Task: estimate the r2SCAN+rVV10 shifted to the HSE06 gap result for LuNaRb2Cl6 (space group Fm-3m, cubic).
Answer: refractive index at long wavelengths 1.66, electronic permittivity 2.77, refractive index at 589 nm 1.68, Abbe number 44, onset of direct absorption at 1 per μm 6.77 eV and calculated onset above band gap 0.20 eV